C8H7NO3 (space group Pc); r²SCAN+rVV10; electron m* at 24° relative to the a axis 2.4 m_0; b-axis electron effective mass 2.4 m_0; conduction-band effective mass at 11° from [10$\bar{1}$] 29 m_0
orthorhombic La$_2$OSe$_2$ (space group Pnma); r²SCAN+rVV10; b-axis electron effective mass 0.44 m_0; electron mass parallel to the c-axis 0.61 m_0; m$_e$*[100] 1.4 m_0
LiPdF4 (space group P21/c); r²SCAN; electron mass parallel to the c-axis 1.7 m_0; b-axis electron effective mass 2.9 m_0
monoclinic zinc metaborate (space group C2/c); r²SCAN; m$_e$*[100] 0.40 m_0; b-axis electron effective mass 0.52 m_0; effective mass of electrons along the ab-plane normal 1.2 m_0
YB3O6 (space group Pca21); r²SCAN; electron mass parallel to the c-axis 2.2 m_0; b-axis electron effective mass 8.0 m_0; m$_e$*[100] 16 m_0
monoclinic KMgCl$_3$·6H$_2$O (space group C2/c); r²SCAN; b-axis electron effective mass 0.48 m_0; electron effective mass perpendicular to that direction 0.49 m_0
monoclinic CdMnO$_2$Cl (space group P2$_1$/m); r²SCAN+U; b-axis electron effective mass 0.41 m_0
Cs5AgSb2 (space group R-3m); r²SCAN+rVV10; electron effective mass in the ab plane 0.66 m_0; electron mass parallel to the c-axis 0.41 m_0
triclinic BaSrGdNbO$_6$ (space group P$\bar{1}$); r²SCAN; conduction-band effective mass at 3° from [110] 0.56 m_0; electron effective mass m$_e$* at 3° from c 0.84 m_0; electron effective mass along [1$\bar{1}$0] 2.2 m_0
rhombohedral Ca$_2$BN$_2$Cl (space group R$\bar{3}$m); r²SCAN; electron effective mass in the ab plane 0.43 m_0; electron mass parallel to the c-axis 0.58 m_0
GeIr2Se5 (space group P2/m); r²SCAN+rVV10; m$_e$*[100] 0.49 m_0; b-axis electron effective mass 1.2 m_0; effective mass of electrons along the ab-plane normal 11 m_0
monoclinic CuAsF$_5$ (space group C2/c); r²SCAN+rVV10; effective mass of conduction electrons along a direction inclined 13° to the reciprocal lattice vector a* 11 m_0; electron effective mass m$_e$* at 13° from c 24 m_0
trigonal ThAu$_2$P$_2$ (space group P$\bar{3}$m1); r²SCAN; electron effective mass in the ab plane 0.28 m_0; electron mass parallel to the c-axis 0.21 m_0
rhombohedral Tl$_4$La$_3$PuS$_8$ (space group R$\bar{3}$m); r²SCAN+rVV10; electron effective mass in the ab plane 8.9 m_0
Ga2TiF8 (space group C2/m); r²SCAN+U; b-axis electron effective mass 1.9 m_0
rhombohedral K$_4$La$_3$PuTe$_8$ (space group R$\bar{3}$m); r²SCAN+rVV10; electron effective mass in the ab plane 7.9 m_0
orthorhombic LiTa$_3$O$_8$ (space group Pmma); r²SCAN; b-axis electron effective mass 0.39 m_0; m$_e$*[100] 2.7 m_0; electron mass parallel to the c-axis 2.8 m_0
monoclinic MgTiV(PO$_4$)$_3$ (space group Cc); r²SCAN+U; electron effective mass m$_e$* at 2° from c 22 m_0; effective mass of conduction electrons along a direction inclined 2° to the reciprocal lattice vector a* 42 m_0
tetragonal Rb$_2$NiAuBr$_6$ (space group I4/mmm); r²SCAN+U+rVV10; electron effective mass in the ab plane 1.2 m_0; electron mass parallel to the c-axis 2.4 m_0
Cs3SiF7 (space group P4/mbm); r²SCAN; electron effective mass in the ab plane 0.45 m_0; electron mass parallel to the c-axis 0.48 m_0
monoclinic C$_6$H$_{12}$Br$_2$N$_4$NiO$_2$ (space group P2$_1$/c); r²SCAN+rVV10; b-axis electron effective mass 6.0 m_0
monoclinic rubidium ozonide (space group P2$_1$); r²SCAN; electron effective mass along [101] 8.9 m_0; b-axis electron effective mass 11 m_0; conduction-band effective mass at 14° from [10$\bar{1}$] 16 m_0
tetragonal TlIn$_2$Br$_2$Cl (space group I4/mmm); r²SCAN+rVV10; electron effective mass in the ab plane 0.32 m_0; electron mass parallel to the c-axis 0.31 m_0
CaSnO3 (space group I4/mcm); r²SCAN; electron effective mass in the ab plane 0.34 m_0; electron mass parallel to the c-axis 0.32 m_0